Calculated properties

At the PBEsol level, a gold-for-tantalum substitution (AuTa) in D022 TaAl3 (1 in 9) shows a substitutional energy of 1.36 eV.
At the r²SCAN+U level, FrNiNbO2F4 (C2) shows an avg. Bader charge (Fr) of 0.95 e, an avg. Bader charge (Ni) of 1.50 e, an avg. Bader charge (Nb) of 2.93 e, an avg. Bader charge (O) of -1.15 e and an avg. Bader charge (F) of -0.77 e.
At the r²SCAN+rVV10 level, C8H24Cu5N34 (P-1) shows a monolayer thickness excluding van der Waals radii of 11.31 angstrom, an interlayer distance in the bulk crystal of 10.22 angstrom and a d_min (interlayer, atom to atom) of 2.34 angstrom.
According to r²SCAN+rVV10, antimony-121 Mössbauer spectra of Fr2AuSbCl6 (Fm-3m) has a Sb isomer shift relative to InSb of -9.56 mm/s and an antimony nuclear quadrupole coupling e²Qq of 0.00 mm/s.